Computed values

We ran DFT (r2SCAN) on YMnPt in P-62m and found that its total magnetic moment is 0.00 μB per formula unit.
When FeInAl2 in I4/mmm is calculated with DFT (r2SCAN) (remark: another spin order may be lower), the M_tot is 2.8 μB per formula unit.
When Sc4Ru7As6 in Im-3m is calculated with DFT (r2SCAN) (remark: the magnetic order is undecided), the net magnetic moment is 0.56 μB/formula unit.
When InTaS3I in Pc is calculated with r2SCAN+rVV10 (remark: the magnetic order is undecided), the magnetic moment is 0.69 μB per formula unit.
When Ti2PdCu2 in P4/nmm is calculated with DFT (r2SCAN), the total magnetic moment per formula unit is 0.00 μB.
When BaCa7Cd2O10 in R-3m is calculated with hybrid DFT (HSE06), the total magnetic moment is 0.00 μB/formula unit.
When Tl4CaBr6 in P4/mnc is calculated with r2SCAN+rVV10, the magnetic moment per formula unit is 0.00 μB.
We ran DFT (r2SCAN) on Ca4TiSn3O12 in R3c and found that its net magnetic moment is 0.00 μB/formula unit.
When CuV4O11 in Cm is calculated with r2SCAN+U (remark: the magnetic order is undecided), the total spin moment is 1.00 μB per formula unit.
We ran r2SCAN+rVV10 on Ba3Cr2O8 in R-3m (remark: in its own antiferromagnetic order) and found that its magnetic moment is 0.00 μB per formula unit.
We ran DFT (r2SCAN) on Co4PdIn5 in P4/mmm and found that its net magnetic moment is 0.00 μB per formula unit.
When NbFeP in Pnma is calculated with DFT (PBE), the net magnetic moment is 0.00 μB/formula unit.
We ran r2SCAN+D4 on AsCl6 in R-3m and found that its total magnetic moment is 0.00 μB per formula unit.
We ran r2SCANh on Rb2CoPdF6 in Fm-3m and found that its total magnetic moment per formula unit is 1.0 μB.
We ran hybrid DFT (HSE06) on SrGa2O4 in P6_322 and found that its net moment is 0.00 μB/formula unit.
When TiCo5Pt4 in P4/mmm is calculated with DFT (PBEsol) (remark: another spin order may be lower), the total spin moment is 8.69 μB/formula unit.
We ran DFT (PBEsol) on Zr3Ga3C5 in P6_3/mmc and found that its magnetic moment is 0.00 μB per formula unit.
When CuMoO4-III in P-1 is calculated with DFT (r2SCAN), the magnetic moment is 0.00 μB/formula unit.
When LiCuBeS2 in Fdd2 is calculated with r2SCANh, the net magnetic moment is 0.00 μB/formula unit.
When CdInPS in Pmn2_1 is calculated with r2SCAN+rVV10, the total magnetic moment is 0.00 μB/formula unit.
We ran DFT (r2SCAN) on Ra3Cr2Se6 in R-3c and found that its total magnetic moment per formula unit is 0.00 μB.
When BaMn2P2 in P-3m1 is calculated with DFT (PBEsol) (remark: other calculations of this phase find no net moment), the total spin moment is 3.54 μB per formula unit.
When CsAu4 in Fmmm is calculated with rev-vdW-DF2, the net moment is 0.00 μB/formula unit.
When Mg6Ti2N in P-3m1 is calculated with DFT (r2SCAN), the total spin moment is 0.00 μB/formula unit.